Simulation summary

We ran DFT-r2SCAN on MgNi in No. 227 and found that its ΔE$_{hull}$ is 8 meV per atom, its cohesive energy is 3.32 eV/atom, its density of states at the Fermi level is 0.72 per eV per atom, its band value of the electronic specific heat coefficient is 3.38 mJ/(mol K²) and its density ρ is 4.67 g/cm3.

We ran PBEsol+DMFT on a (0 0 1)-oriented surface of GdTiO$_3$ in No. 62 (5.3 Å slab) and found that its Sommerfeld coefficient is 11.775 mJ/(mol K²).